Simulation summary

At the PBEsol + spin-orbit coupling level, HfRhIrZn (#216) shows an electron-phonon coupling strength of 0.07, a relative contribution of the three lowest phonon branches to λ of 57 %, a T$_{c}$ of 0.00 K, a T$_{c}$^aniso of 0.00 K, an electronic specific heat coefficient γ including electron-phonon enhancement of 1.0 mJ/(K² mol of formula units) and a Fermi-level density of states g(E$_{F}$) summed over spin of 0.10 per eV per atom. According to DFT-r2SCAN, Sr$_{6}$Au$_{5}$Bi (#65) has an interband contribution to ε$_{2}$ at 0.5 eV of 49, an interband contribution to ε$_{2}$ at 0.75 eV of 22, an interband contribution to ε$_{2}$ at 1 eV of 14, an interband contribution to ε$_{2}$ at 1.25 eV of 18, an interband contribution to ε$_{2}$ at 1.5 eV of 21 and an interband contribution to ε$_{2}$ at 2 eV of 11. According to DFT-PBEsol, the neutral Pt vacancy (4-fold site) in Ca$_{2}$RhPt$_{3}$Si$_{4}$ (#115) (40-site supercell, all Δμ = 0 relative to the elemental phases) has a formation energy E$_{f}$ of 2.97 eV. At the r²SCAN+rVV10 level, Fe$_{3}$As$_{2}$ (#187) shows a calculated band-gap energy of 0.00 eV. According to SevenNet-l3i5 (machine-learned potential), Cd4STeSe2 (Pc) has a mean atomic volume of 30.4 Å³ per atom. At the DFT-r2SCAN level, YbRu$_{2}$Si$_{2}$ (#139) shows a density ρ of 8.666 g cm⁻³, a nearest-neighbor distance averaged over all atoms of 2.522 angstrom, a unit cell dimension a of 4.163 angstrom, a c lattice constant of 9.537 angstrom and an average of the 4 shortest interatomic distances from the Ru site of 2.361 angstrom. According to DFT-r2SCAN, hafnium metal (#63) has a shortest Hf–Hf distance of 2.89 angstrom. At the DFT-r2SCAN level, WNiRhPt (#119) shows an electric field gradient (EFG) V$_{zz}$ at rhodium nuclei of -0.49 ×10²¹ V/m² and an EFG asymmetry parameter η at the Rh site of 0.00. According to DFT-HSE06, Ca$_{5}$B$_{3}$O$_{9}$F (#8) (at 6 GPa) has a calculated band-gap energy of 6.36 eV. At the DFT-r2SCAN level, LiBaB3S6 (Cc) shows a stiffness coefficient c$_{46}$ of 2.9 GPa. According to DFT-r2SCAN, AgGe$_{2}$P$_{3}$ (#44) has a formation enthalpy of -0.01 eV per atom. According to r²SCAN + spin-orbit coupling, valence-band holes in K$_{2}$Pb$_{2}$O$_{3}$ (#199) has a thermoelectric power (TEP) at 300 K with doping of 1e+18 per cubic centimetre of 348 μV K⁻¹, a thermoelectric power (TEP) at 300 K with doping of 1e+19 per cubic centimetre of 165 μV K⁻¹ and a thermoelectric power (TEP) at 300 K with doping of 1e+20 per cubic centimetre of 50 μV K⁻¹. According to DFT-r2SCAN, CoV$_{2}$Se$_{4}$ (#12) has an electric field gradient (EFG) V$_{zz}$ at cobalt nuclei of 5.50 ×10²¹ V/m², an EFG asymmetry parameter η at the Co site of 0.50, a magnitude of C$_{Q}$(Co) of 55.9 MHz, a highest ν$_{NQR}$(Co) of 11.7 MHz, an electric field gradient (EFG) V$_{zz}$ at vanadium nuclei of 2.84 ×10²¹ V/m² and an EFG asymmetry parameter η at the V site of 0.44. At the DFT-r2SCAN level, Mg$_{3}$Se$_{2}$S (#36) shows a G-modulus of 18 GPa and an E-modulus of 50 GPa. According to rev-vdW-DF2, ScSiSe3 (R-3) (+4.5% biaxial strain in the (0001) plane, other dimensions held) has a calculated band-gap energy of 1.15 eV. At the r²SCAN (on a learned potential's structures, which DFT didn't relax again where its forces were small, with any size correction from that potential's own relaxations) level, ilmenite-type ZnTiO3 (R-3) shows an activation barrier for oxygen vacancy migration in three dimensions of 1.48 eV. At the DFT-PBEsol level, Zn4SSeTe2 (R3m) shows a mean atomic volume of 24.3 Å³ per atom. At the G0W0+BSE level, Sc$_{2}$Ti$_{2}$O$_{7}$ (#12) (in the unit cell of Sc$_{2}$Si$_{2}$O$_{7}$) shows a lowest direct exciton binding energy of 0.633 eV, an energy of the lowest optically active exciton of 5.176 eV and a RI at 589 nm (incl. excitons) of 2.179. According to PBEsol+D3, CaAl$_{4}$ (#139) has a mean atomic volume of 20.5 Å³ per atom. At the DFT-r2SCAN level, LaP$_{3}$O$_{9}$·3H$_{2}$O (#174) shows a mean polar LO phonon energy of 58 meV. According to r²SCAN with HSE06 band edges, the O self-interstitial in zinc(II) oxide (#186) has an E(+1/0) - E$_{VBM}$ of 0.87 eV and an E$_{CBM}$ - E(+1/0) of 1.56 eV. At the r²SCAN+U level, Tl3UI2F6 (C2/m, no. 12) shows a convex hull distance ΔE$_{hull}$ of 53 meV/atom and a density ρ of 5.42 g cm⁻³. According to DFT-r2SCAN, Zr2B (I4/mcm) has a formation enthalpy of -0.32 eV per atom. According to DFT-r2SCAN, a Rh atom occupying a Hf lattice site in t-hafnium dioxide (1/8 substitution) has a substitution energy E$_{sub}$ of 10.19 eV. According to r²SCAN+U, MnIn$_{2}$TiO$_{6}$ (#146) (at a temperature of 600 K) has a median MFP of heat-carrying phonons of 25 nm, a κ-weighted median phonon speed of 3.1 km s⁻¹ and a median lifetime of heat-carrying phonons of 6.8 ps. According to DFT-r2SCAN, the (010) surface plane of MgCdO$_{2}$ (#59) (6.7 Å slab) has a conduction band minimum below the vacuum level of 3.27 eV. According to DFT-r2SCAN, Ba$_{2}$Mn$_{3}$Bi$_{2}$O$_{2}$ (#139) has a size of the spin moment per manganese atom with spin-orbit interaction included of 4.17 μ_B. At the r²SCAN+rVV10 level, CsK$_{3}$I$_{4}$ (#13) shows a number of 5p electrons per cesium atom in filled states of 6.0, a barycentre of the filled part of the Cs 5p band referenced to the valence band edge E$_{v}$ of -6.83 eV, a number of 3p electrons per potassium atom in filled states of 6.0, a barycentre of the filled part of the K 3p band referenced to the valence band edge E$_{v}$ of -12.31 eV, a number of 5p electrons per iodine atom in filled states of 5.7 and a barycentre of the filled part of the I 5p band referenced to the valence band edge E$_{v}$ of -0.51 eV. At the DFT-r2SCAN level, Pb$_{4}$Zr$_{2}$Ta$_{2}$O$_{13}$ (#1) shows a conduction-band effective mass 34° off the ac-plane normal of 0.37 m_0, a conduction-band effective mass at 40° to the b direction of 0.41 m_0 and an effective electron mass at 10° to the a direction of 0.45 m_0. At the HISS level, SnPb$_{3}$Ge$_{2}$Si$_{2}$ (#5) shows a near-Fermi-level density of states (DOS, window half-width ≈ 0.4 eV) of 0.072 states/eV per atom. According to DFT-r2SCAN, gold diantimonide (#205) has a pressure coefficient dω/dp of the highest optical phonon of 2.4 cm-1/GPa, a Gruneisen parameter of the highest phonon mode of 1.20, a minimum Grüneisen coefficient of vibrational modes with wavenumbers of at least 50 cm-1 of 0.2 and a B$_{0}$ of 81 GPa. At the r²SCAN+rVV10 level, IrSe$_{2}$F (#156) shows a convex hull distance ΔE$_{hull}$ of 139 meV/atom, an E$_{coh}$ per atom of 4.18 eV per atom, a density ρ of 7.68 g cm⁻³ and a formation energy per atom including spin-orbit coupling of -0.701 eV per atom.